DFT results

* Ni7Zn2Ga3 (space group Fmmm, no. 69), (012) face, spin-restricted: r2SCAN E_surf 1.8 J m⁻²